Computed values

SrV2O4 (space group Pmmn, #59) by r2SCAN+U → average electron effective mass 8.60 m0
MoSSe/MoTe2 van der Waals heterostructure by r2SCAN+rVV10 → adhesion energy 17.3 meV/Å^2, d_interlayer 3.74 Å, interface dipole barrier 0.0166 eV
SmNiSb2 (space group P4/nmm) by r²SCAN → N_5d(E_F) of Sm in states/(eV·Sm atom) 0.56, N_3d(E_F) of Ni in states/(eV·Ni atom) 0.82, N_5s(E_F) of Sb in states/(eV·Sb atom) 0.030, N_5p(E_F) of Sb in states/(eV·Sb atom) 0.37
Li5CrI8 (space group Cmmm, #65) by r2SCAN+U+rVV10 shifted to the HSE06 gap → refractive index along the a axis at 589 nm 2.45, RI at 589 nm (along b) 2.45, RI at 589 nm (along c) 2.48
LuFe6Sn6 (space group P6/mmm) by r2SCAN+DMFT at 600 K with a fixed double counting → relative change in resistivity for a tenfold reduction in the assumed scattering rate 7 %, electronic thermal conductivity κ_e in the paramagnetic state at 600 K from DMFT 7.7 W/(m·K)
BaYCu2O5 (space group P4/mmm, #123) by HSE → computed lowest direct bandgap 1.50 eV
CaMnTi(PO4)3 (space group Cc, #9) by r2SCAN+U → K/G 2.97, longitudinal speed of sound 7.68 km s⁻¹, transverse elastic wave velocity v_t 3.70 km s⁻¹, average sound velocity 4.16 km s⁻¹, Debye temperature θ_D 529 K, minimum lattice thermal conductivity 1.5 W/(m·K)
PdCuZnAl (space group P4mm, #99) by r²SCAN → unscreened plasma energy of the conduction electrons 8.07 eV, lowest bare plasma energy over all polarisations 7.91 eV, lowest plasmon energy 15.74 eV, plasmonic quality factor −ε_1/ε_2 at 633 nm 2.0, percentage of solar radiation absorbed by an opaque slab 25 %, luminous transmittance T_lum for a 10 nm thin film 48 %
Ni2IrCu (space group Cmmm, #65) by r²SCAN → imaginary dielectric function ε_2 (interband only) at 3 eV 13, imaginary dielectric function ε_2 (interband only) at 5 eV 5.2
VFe4Zn (space group F-43m, #216) by r²SCAN → absorption cross section per unit volume of a small sphere in water from 400 to 700 nm 12 μm²/μm³, absorption cross section per unit volume of a small sphere in water from 700 to 1350 nm 4.3 μm²/μm³
VAl12 (space group Im-3, #204) by r²SCAN → max. atomic moment 1.26 μB, magnetisation μ_0M 0.09 T, abs(P(E_F)) 42 %, energy advantage of parallel spin alignment over the best alternative arrangement 67 meV per magnetic atom
ZrAs2Te (space group Pm) by r2SCAN+rVV10 → nearest-neighbour As–As distance 2.48 Å, shortest Zr–As bond length 2.76 Å, shortest Zr–Te bond length 2.96 Å